formula  symmetry  system  method  remark  result
Zr5Nb intermetallic  P-62m, #189  -  r2SCAN  -  Bader partial charge averaged over Zr sites 0.31 e; Bader partial charge averaged over Nb sites -1.53 e
BaMg2AuZn  I4mm  (100) surface, 4.5 Å film  r2SCAN  -  E_surf 0.7 J m⁻²
m-HfO2  -  Lu_{Hf}–Ba_{Hf} complex  HSE06  the host may rearrange around Ba_Hf–Lu_Hf(-1); the host may rearrange around Ba_Hf(0)  binding energy (energy cost of separating the pair) for (Ba_{Hf}–Lu_{Hf})^- formed from Ba_{Hf}^0 + Lu_{Hf}^- 0.31 eV
BaGeTeO6  P-6c2, #188  V_{O}  DD-RSH-CAM  further charges may be stable  transition level ε(+/2+) measured from the VBM 3.71 eV; transition level ε(+/2+) measured down from the CBM 3.26 eV; transition level ε(0/+) measured from the VBM 3.83 eV; transition level ε(0/+) measured down from the CBM 3.14 eV
RbBiGeS4  P21/c, #14  -  revPBE+D3  -  formation enthalpy -0.7 eV per atom
Li2CaIrCl8  P-1  -  r²SCAN+rVV10  -  mean Ir spin magnetic moment including the spin polarization it induces 1 μ_B
Zr6AlSn2 intermetallic  P-62m, #189  -  r2SCAN  -  interband imaginary permittivity ε″ at 0.5 eV 40; interband imaginary permittivity ε″ at 0.75 eV 24; interband imaginary permittivity ε″ at 1 eV 20; interband imaginary permittivity ε″ at 1.25 eV 33; interband imaginary permittivity ε″ at 1.5 eV 34; interband imaginary permittivity ε″ at 2 eV 15
a-InGaZnO (atomic ratio In:Ga:Zn:O = 14.3:14.3:14.3:57.1)  -  lead substituting for gallium, site-averaged  HSE06  this method failed its lab check; a learned potential made the glass  transition level ε(0/+) measured from the VBM 2.27 eV; transition level ε(0/+) measured down from the CBM 0.42 eV; transition level ε(-/0) measured from the VBM 1.73 eV; transition level ε(-/0) measured down from the CBM 0.96 eV; transition level ε(-/+) measured from the VBM 2.00 eV; transition level ε(-/+) measured down from the CBM 0.69 eV
lithium indium oxide (Li5InO4)  P2/m, #10  -  r2SCAN  doubtful  directional harmonic mean hole mass ⟨1/mh*⟩⁻¹ 1.818 mₑ
Sn2GeS4  P21/c, #14  -  HSE06  -  computed bandgap energy 2.2 eV
ZrTi5 intermetallic  P-62m, #189  (10-10) face, 4.4 Å film  r2SCAN  -  computed bandgap energy 0.0 eV
amorphous 61.1HfO2·20.1Ta2O5·15.3Al2O3·3.5Sc2O3  -  -  r²SCAN+rVV10  a learned potential made the glass; this method failed its lab check; its conductivities tend to be low  kAF (T = 600 K) 0.955 W m⁻¹ K⁻¹
yttrium manganese copper carbide (Y2Mn4Cu3C3)  C2/c, #15  -  r2SCAN  -  Drude plasma energy ħΩ_p 1.95 eV; Fermi-surface rms average of vF 1.90 ×10⁵ m/s; interconnect figure of merit ρλ 26.3 ×10⁻¹⁶ Ω m²; ħω_p,min 1.05 eV; maximum Drude plasma frequency 2.32 eV; ρλ product along the best axis 19.5 ×10⁻¹⁶ Ω m²
HfRuRhZn intermetallic  Pmmm, #47  -  r2SCAN  -  bulk modulus K 201 GPa
Ir2CoAl4 intermetallic  R-3m, #166  -  r2SCAN  -  mean atomic volume 14 Å^3/atom
cesium lead manganese chloride (CsPbMn2Cl8)  P-3, #147  -  HSE06  -  computed bandgap energy 0.7 eV